Simulation summary

As2Se2S (Cm); vdW-DF3-opt2; E_form: -0.09 eV atom⁻¹
Tl2Na3Te (P-3m1); DFT (PBE); E_form: -0.33 eV atom⁻¹
TcVSr2O6 (Cmmm); r2SCAN+U; E_form: -2.73 eV atom⁻¹
HgCs6Se4 (P6_3mc); r2SCAN+rVV10; E_form: -1.22 eV atom⁻¹
TiNa2Ge2O7 (P-1); r2SCAN meta-GGA; E_form: -2.27 eV atom⁻¹
TcNaH8 (Amm2); r2SCAN meta-GGA; E_form: -0.04 eV atom⁻¹
Pd9SrSi2P3 (P6_3/mmc); r2SCAN meta-GGA; E_form: -0.63 eV atom⁻¹
Mn5Ga3Al2 (P4/mmm); r2SCAN meta-GGA; E_form: -0.27 eV atom⁻¹
Pt3YB (P4mm); r2SCAN meta-GGA; E_form: -1.01 eV atom⁻¹
Al2PtRh (P4/mmm); PET-OMat-S (machine-learned potential); E_form: -1.00 eV atom⁻¹
Ni7V2O11 (P-1); r2SCAN+U; E_form: -1.54 eV atom⁻¹
Ba3BeS4 (I-43m); DFT (PBE); E_form: -1.63 eV atom⁻¹